Simulation summary

GGA-PBEsol gives Ca₂OsO₆ [#147] (on the lattice of Sr2OsO6) a calculated band gap of 1.1 eV. PBEsol+DMFT predicts that MgTiCl₆ [#148] has a calculated band gap of 2.4 eV. HISS+SOC gives the LiAg₃Cl₄ (100) surface [#121] (11.6 Å film) a calculated band gap of 4.0 eV. r²SCAN predicts that Cu₂ZnO₄ [#88] has a calculated band gap of 0.3 eV. r2SCANh predicts that Ca₃GaAs₃ [#62] has a calculated band gap of 1.2 eV. HSE gives Tl₃Pm₂ErTe₆ [#12] (remark: 4f levels left out) a calculated band gap of 0.9 eV. r²SCAN gives Bi₂SnO₅ [#36] a calculated band gap of 2.2 eV. HSE gives P2TeSe2 [C2/m] a calculated band gap of 0.9 eV. HSE gives K₂SrHfH₈ [#82] a calculated band gap of 3.3 eV. vdW-DF2 predicts that ordered SnZnTe₀.₅S₀.₅Se [#156] (2 + 2 superlattice) has a calculated band gap of 0.0 eV. HSE gives BeCoI4 [I-4] a calculated band gap of 3.0 eV. SCAN0 predicts that rubidium silanide (RbSiH₃) [#11] has a calculated band gap of 3.6 eV. HSEsol gives GeSbS₃ [#148] (on the lattice of GeSbSe3) a calculated band gap of 1.0 eV. HISS+SOC gives the Rb₂TeO₂F₄ (101) surface [#87] (10.2 Å film) a calculated band gap of 6.5 eV. MS-PBEl predicts that Au₃Hg₄ [#139] has a calculated band gap of 0.0 eV. HISS+SOC gives WRh₃ [#194] a calculated band gap of 0.0 eV.